Calculated properties

Within HSE06, PbTiGeO5 (space group C2/c) (on the lattice of CaTiGeO5) is found to have a mean distance to the closest neighbouring atom of 1.847 Å and an average Pb-site bond length (7 nearest neighbors) of 2.521 Å.
Within GGA-PBEsol, orthorhombic VCo2 (space group Immm, #71) (constrained to the VPt2 lattice) (remark: doubtful) is found to have a mean distance to the closest neighbouring atom of 2.672 Å and an average Co-site bond length (12 nearest neighbors) of 2.713 Å.
Mg2V2O7 (space group P-1) (+1.6% uniaxial strain along [100], other dimensions held) was studied in r²SCAN, where its mean distance to the closest neighbouring atom equals 1.760 Å, its minimum distance from Mg to its nearest neighbors equals 1.994 Å and its longest Mg bond length in the first coordination shell equals 2.319 Å.
Within HSE06, wurtzite CdSe (space group P63mc) (+2% biaxial strain in the (10-10) plane, other dimensions held) is found to have a mean distance to the closest neighbouring atom of 2.688 Å, a minimum distance from Cd to its nearest neighbors of 2.688 Å and a longest Cd bond length in the first coordination shell of 2.706 Å.
Within HSE06, the (010) orthorhombic BaTeI surface (space group Immm, #71) (film 6.5 angstroms in thickness) is found to have a mean distance to the closest neighbouring atom of 3.220 Å, a slab thickness between the outermost nuclei of 5.494 Å and a shortest interatomic distance d_min of 2.767 Å.
the (110) tetragonal Ni4Cu surface (space group I4/m, #87) (film 11.7 angstroms in thickness) was studied in GGA-PBEsol, where its mean distance to the closest neighbouring atom equals 2.401 Å, its slab thickness between the outermost nuclei equals 10.64 Å and its shortest interatomic distance d_min equals 2.339 Å.
orthorhombic ScIn2S4 (space group Imma, #74) (+1.5% shear deformation between [100] and [001]) was studied in r²SCAN, where its mean distance to the closest neighbouring atom equals 2.571 Å, its minimum distance from S to its nearest neighbors equals 2.539 Å and its longest S bond length in the first coordination shell equals 2.678 Å.
MgTi2Pt2 (space group Immm) (on the lattice of MgSc2Pt2) was studied in r²SCAN, where its mean distance to the closest neighbouring atom equals 2.716 Å and its average Ti-site bond length (11 nearest neighbors) equals 3.001 Å.
Within HSE06, pyrite-type platinum pernitride ((001) biaxial strain, ε_∥ = +1.6%, ε_⊥ = 0) is found to have a mean distance to the closest neighbouring atom of 1.636 Å, a minimum distance from Pt to its nearest neighbors of 2.072 Å and a longest Pt bond length in the first coordination shell of 2.098 Å.
HfAl3C2N2 (space group C2/m) (on the lattice of HfMo3C2N2) was studied in r²SCAN, where its mean distance to the closest neighbouring atom equals 2.159 Å and its average Al-site bond length (6 nearest neighbors) equals 2.212 Å.
Within HSE06, the (11-20) surface of MgBe2Zn2S5 (space group R3m) (5.5 Å film) is found to have a mean distance to the closest neighbouring atom of 2.174 Å, a slab thickness between the outermost nuclei of 4.166 Å and a shortest interatomic distance d_min of 2.009 Å.
Within GGA-PBEsol, the (10-10) rhombohedral Sc2GeSe surface (space group R-3m, #166) (film 6.6 angstroms in thickness) is found to have a mean distance to the closest neighbouring atom of 2.629 Å, a slab thickness between the outermost nuclei of 6.895 Å and a shortest interatomic distance d_min of 2.532 Å.